Simulation summary

Task: estimate the r2SCAN meta-GGA result for Cu2ZnPbS4 (Ama2, #40).
Answer: unit cell volume 658.3 Å³ and number of formula units Z 4

Task: estimate the GGA-PBE result for KNaTe (Pnma, #62).
Answer: cell volume V (12 atoms) 417.6 Å³

Q: What does DFT-LDA give for Mg4SeTe3 (R3m, #160)?
A: The unit cell volume (hexagonal axes) is 748.2 Å³ and the number of formula units Z is 3.

Q: What does r2SCAN meta-GGA give for Pt3Al (Pm-3m, #221)?
A: The conventional cell volume is 58.91 Å³ and the number of atoms in the cell is 4.

Task: estimate the HSE06 hybrid DFT result for Tl2InBr4Cl (I4mm, #107) (remark: doubtful: it relaxed to a cell whose proportions differ from the given one's by over 8%).
Answer: unit-cell volume (Z = 2) 650.9 Å³

Q: What does r2SCAN meta-GGA give for Sr2TlGa3P4 (Cm, #8)?
A: The volume of the unit cell (20 atoms) is 473.1 Å³.

Task: estimate the r2SCAN meta-GGA result for WMoO6 (P21).
Answer: volume of the unit cell 427.2 Å³ and number of formula units Z 4

Q: What does r²SCAN+rVV10 give for SrPbF4 (P4/nmm, #129)?
A: The unit cell volume is 198.1 Å³ and the number of formula units Z is 2.

Q: What does r2SCAN meta-GGA give for Cu4TiGeSe6 (Cm, #8)?
A: The cell volume V (Z = 2) is 518.5 Å³.

Task: estimate the r2SCAN meta-GGA result for Ni2In-type Cu2In.
Answer: cell volume (6 atoms) 89.55 Å³

Q: What does r2SCAN meta-GGA give for Cr3NaN (P-4m2, #115)?
A: The volume of the unit cell (Z = 1) is 71.53 Å³ and the volume per atom is 14.31 Å³.

Task: estimate the r2SCAN meta-GGA result for Hf3Os2Ge3 (Cmcm, #63).
Answer: volume of the conventional unit cell (Z = 4) 551.4 Å³

Task: estimate the MACE-MPA-0+D3(BJ) (machine-learned potential) result for Cd2Mg5Te7 (R3m, #160).
Answer: cell volume V (hexagonal axes) 1409 Å³ and number of atoms in the cell 42

Q: What does GGA-PBEsol give for TaSbO5 (Cmmm, #65)?
A: The volume of the conventional unit cell is 527.0 Å³ and the number of atoms in the cell is 28.

Q: What does GGA-PBEsol give for MoZnB4 (Immm, #71)?
A: The cell volume (12 atoms) is 104.5 Å³.

Q: What does r2SCAN meta-GGA give for MgAg6Ge (P4/mmm, #123)?
A: The volume of the conventional unit cell (Z = 1) is 139.3 Å³.

Q: What does mBEEF give for Cu2ZnHfSe4 (I-4, #82)?
A: The cell volume V (16 atoms) is 369.9 Å³.

Task: estimate the r2SCAN meta-GGA result for Sr2SnNbO6 (P4/mmm, #123).
Answer: unit cell volume 133.7 Å³ and number of atoms in the cell 10

Task: estimate the r2SCAN meta-GGA result for La3ScO6 (Cm, #8).
Answer: unit cell volume 319.2 Å³, number of atoms in the cell 20 and volume per atom 15.96 Å³

Task: estimate the PBE+D3(BJ) result for Cd5Ge3H (I4/mcm).
Answer: unit cell volume 713.6 Å³, number of atoms in the cell 36 and volume per atom 19.82 Å³

Task: estimate the PBE+U result for K3LuMn2O7 (P63/mmc, #194).
Answer: cell volume 459.2 Å³ and number of atoms in the cell 26

Task: estimate the GGA-PBEsol result for Mg2NF (Fd-3m, #227).
Answer: cell volume (64 atoms) 704.1 Å³

Task: estimate the rev-vdW-DF2 result for Ge2SbInO5 (P3m1).
Answer: unit-cell volume 142.8 Å³ and number of formula units Z 1

Q: What does MACE-MPA-0 (machine-learned potential) give for CaPdGe (P21/c)?
A: The conventional cell volume is 250.9 Å³, the number of atoms in the cell is 12 and the volume per atom is 20.91 Å³.

Q: What does r2SCAN meta-GGA give for Li4ScNp3S8 (R-3m)?
A: The unit-cell volume (hexagonal axes) is 996.0 Å³, the number of formula units Z is 3 and the volume per atom is 20.75 Å³.

Task: estimate the AM05 result for CuNiCl4 (Cmmm, #65) (remark: doubtful: it relaxed to a cell whose proportions differ from the given one's by over 8%).
Answer: unit cell volume 249.5 Å³ and number of formula units Z 2

Q: What does GGA-PBEsol give for LiO (lithium peroxide) (C2/m, #12)?
A: The unit cell volume is 70.61 Å³ and the number of atoms in the cell is 8.

Task: estimate the r2SCAN meta-GGA result for Pt4Si (Cmmm, #65).
Answer: unit-cell volume (Z = 10) 779.5 Å³ and volume per atom 15.59 Å³

Q: What does vdW-DF2 give for LaNi2Si (R-3m, #166)?
A: The volume of the unit cell (hexagonal axes) is 225.6 Å³ and the number of formula units Z is 3.

Q: What does SevenNet-l3i5 (machine-learned potential) give for YIn2As3 (I4/mmm, #139)?
A: The cell volume V is 292.6 Å³ and the number of atoms in the cell is 12.

Task: estimate the GGA-PBEsol result for LuTe (lutetium monotelluride) (P63/mmc, #194).
Answer: cell volume 211.1 Å³, number of atoms in the cell 8 and volume per atom 26.38 Å³

Q: What does PET-OMat-S (machine-learned potential) give for TaSiGe2 (P-4m2, #115)?
A: The unit cell volume is 93.40 Å³, the number of atoms in the cell is 4 and the volume per atom is 23.35 Å³.